Calculated properties

Eu2Co2GeC [Immm]
functional: DFT-r2SCAN
V_zz(C): -3.50 ×10²¹ V/m²
EFG asymmetry parameter η at the C site: 0.08

Ti4AgZn5 [P4/mmm]
functional: DFT-r2SCAN
V_zz(Ag): 2.48 ×10²¹ V/m²
EFG asymmetry parameter η at the Ag site: 0.00

Mg6Cd2Ga [P-62m]
functional: DFT-r2SCAN
V_zz(Cd): 7.20 ×10²¹ V/m²
EFG asymmetry parameter η at the Cd site: 0.00
V_zz(Ga): 5.25 ×10²¹ V/m²
EFG asymmetry parameter η at the Ga site: 0.00
magnitude of C_Q(Ga): 21.7 MHz
frequency of the uppermost Ga NQR line: 10.8 MHz

SrCrN3 [Cmcm]
functional: DFT-r2SCAN
V_zz(Sr): 2.42 ×10²¹ V/m²
EFG asymmetry parameter η at the Sr site: 0.47
magnitude of C_Q(Sr): 17.9 MHz
frequency of the uppermost Sr NQR line: 2.93 MHz
V_zz(Cr): -2.33 ×10²¹ V/m²
EFG asymmetry parameter η at the Cr site: 0.18